Calculated properties

We ran DFT (PBEsol) on Fe$_3$Co$_2$Pt [P4/mmm] and found that its volume of the conventional unit cell is 70.63 Å³ and its number of atoms in the cell is 6.
When CoNiCuGa2 [P3m1] is calculated with HSE06 hybrid DFT, the cell volume V (5 atoms) is 65.81 Å³ and the volume per atom is 13.16 Å³.
When TmAu$_3$ [Pmmn] is calculated with DFT (PBE), the cell volume V is 157.1 Å³ and the number of formula units Z is 2.
We ran DFT (PBEsol) on RbSbTe2 [R-3m] and found that its unit-cell volume (hexagonal axes) is 435.6 Å³, its number of atoms in the cell is 12 and its volume per atom is 36.30 Å³.
We ran DFT (PBEsol) on Hf$_3$RuCN$_3$ [Pm$\bar{3}$m] and found that its volume of the conventional unit cell is 89.95 Å³, its number of atoms in the cell is 8 and its volume per atom is 11.24 Å³.
When YPd5Sb [P4/mmm] is calculated with SevenNet-0 (machine-learned potential), the unit cell volume (Z = 1) is 131.6 Å³.
We ran r2SCAN meta-GGA on Cs$_2$NiSb$_2$ [Cmcm] and found that its conventional cell volume (20 atoms) is 760.0 Å³.
We ran SevenNet-l3i5 (machine-learned potential) on GaIn$_3$O$_6$ [R3] and found that its volume of the unit cell (hexagonal axes) is 372.0 Å³ and its number of formula units Z is 3.